First-principles data

Crystal, Case, Functional, Binding energy (positive if they attract) (Hf_Zr(0) + H_i(+1) → Hf_Zr–H_i(+1)) [eV], Binding energy (positive if they attract) (Hf_Zr(0) + H_i(-1) → Hf_Zr–H_i(-1)) [eV]
m-ZrO2, defect pair of substitutional Hf on the Zr site and the H interstitial, PBE0, 0.01, 0.01